formula	symmetry	case	method	remark	result
Fm-3m Al(100) on P63/mmc SrCuAs(10-10)	-	-	r2SCAN+rVV10	this method failed a lab check: work of separation	ideal work of separation (W_sep) 1.30 J/m^2
SrPd2P2	I4/mmm	-	r2SCAN	-	shear modulus G 53.4 GPa; tensile modulus 138 GPa; Poisson ratio 0.30; volumetric mass density 6.82 g/cc; bulk modulus 112 GPa; AU 0.20
La2RhCu2	Cmcm	-	r2SCAN	-	ΔEf -0.4 eV atom⁻¹
PbTi2	Cmcm, orthorhombic	-	HSE06	doubtful: it relaxed to a cell whose proportions differ from the given one's by over 8%	mean atomic volume 19 Å^3/atom
Li4Fe3Ti3Nb2O16	P1	-	HSE06	-	calculated Eg (direct) 1.68 eV
GeSe(001) (Pnma) covered by ScPt3(110) (Pm-3m)	-	-	r2SCAN+rVV10	-	closest atomic contact across the interface 2.44 Å; dipole-induced potential shift at the interface 0.879 eV
In5O12Y3	Ia-3d, cubic	-	r2SCAN	-	lattice thermal conductivity κa at 300 K from r2SCAN BTE calculations 2.03 W/m·K; b-axis lattice thermal conductivity at 300 K from the Boltzmann transport equation with r2SCAN 2.03 W/m·K; c-axis lattice thermal conductivity at 300 K from the Boltzmann transport equation with r2SCAN 2.03 W/m·K; phonon MFP at 50% of cumulative κL at 300 K from the Boltzmann transport equation with r2SCAN 35.6 nm; τ_4ph⁻¹/τ_tot⁻¹ for heat-carrying modes (r2SCAN-BTE, T = 300 K) 4.6 %; lattice thermal conductivity along the most conductive direction at 300 K (BTE, r2SCAN) 2.03 W/m·K
Ag3TaSe2S2	Cmm2	-	r2SCAN	-	non-SOC r2SCAN band gap 1.96 eV
BW4Zr9	P6_3/mmc, hexagonal	-	r2SCAN	-	zirconium 4d density of states at the Fermi energy per eV per zirconium atom 0.65; tungsten 5d density of states at the Fermi energy per eV per tungsten atom 0.53; boron 2p density of states at the Fermi energy per eV per boron atom 0.43
B6Ba7O18Pt	R-3, rhombohedral	300 K	r2SCAN	-	force from third-order IFCs as % of that from second-order IFCs at classical thermal displacements 14; 4ph percentage of the scattering rate of heat-carrying modes 12; percentage contribution of tunneling to thermal conductivity 20
LaYNi4Ga2	P-6m2	-	r2SCAN	-	mean atomic volume 17 Å^3/atom
Co7Pt3	C2/m, monoclinic	-	r2SCAN	-	cobalt 3d density of states at the Fermi energy per eV per cobalt atom 0.74; platinum 5d density of states at the Fermi energy per eV per platinum atom 0.30
Ta2O5(100) (C2/c) covered by MoN(11-20) (P6_3mc)	-	-	r2SCAN+rVV10	-	closest atomic contact across the interface 2.04 Å; dipole-induced potential shift at the interface -1.23 eV
CdI4Nb	C2/m, monoclinic	under +0.75% shear between [001] and [010]	LDA	-	electronic DOS in a window of about ±0.2 eV centered on the Fermi energy 0.671 states/eV per atom; E(ε) − E(0) 0.114 meV atom⁻¹; shearing stress 0.160 GPa
CaSb2 (calcium diantimonide)	P2_1/m, monoclinic	-	PBEsol with spin–orbit coupling	-	resistivity ρ at 300 K 36 μΩ-cm
Ca8N4Se	F-43m, cubic	-	r2SCAN	-	elastic stiffness constant C11 59.8 GPa; elastic stiffness constant C12 49.7 GPa; elastic stiffness constant C44 23.2 GPa
Ga3Al4P6As	R3m	Pb substituting for Ga (next to 4 P), 1 in 9	LDA	doubtful	total spin magnetic moment of the cell 0.002 Bohr magnetons; largest local magnetic moment (spin contribution) 0.000 Bohr magnetons
BK2LiO3	C2, monoclinic	holes	r2SCAN with spin–orbit coupling	The holes are so heavy that they may hop rather than move in bands, which the calculation assumes	maximum power factor divided by relaxation time at 300 K 9.5 ×10¹⁰ W/(m K² s); maximum power factor divided by relaxation time at 600 K 8.4 ×10¹⁰ W/(m K² s); maximum power factor divided by relaxation time at 900 K 7.6 ×10¹⁰ W/(m K² s)
H4S5Sr3	P-3m1, trigonal	-	HSE06	-	calculated band gap 4.1 eV
K3SbSe3	P2_13, cubic	-	r2SCAN+rVV10	-	lattice vibrational free energy at 50 K 19 meV atom⁻¹; lattice vibrational free energy at 100 K 12 meV atom⁻¹; lattice vibrational free energy at 200 K -17 meV atom⁻¹; lattice vibrational free energy at 298 K -57 meV atom⁻¹; lattice vibrational free energy at 600 K -225 meV atom⁻¹; lattice vibrational free energy at 1000 K -507 meV atom⁻¹
Co2GaV	P4/mmm, tetragonal	-	r2SCAN-L	-	electronic DOS in a window of about ±0.2 eV centered on the Fermi energy 0.693 states/eV per atom; average Fermi velocity 2.117 10⁵ m/s; spin polarisation near the Fermi level 95.13 %; largest local magnetic moment (spin contribution) 0.828 Bohr magnetons
BaP14Zn	Pnma, orthorhombic	-	r2SCAN	-	magnitude of the Zn quadrupole coupling constant 8.45 MHz; frequency of the uppermost Zn NQR line 2.52 MHz
ordered BaHf0.5Ti0.5O3	P4mm, tetragonal	-	r2SCAN	-	average electron effective mass 0.77 m₀
NiF2(100) (P4_2/mnm) covered by LaTaO4(001) (P2_1/c)	-	-	r2SCAN+rVV10	-	ideal work of separation (W_sep) 1.52 J/m^2; closest atomic contact across the interface 1.94 Å; dipole-induced potential shift at the interface -3.10 eV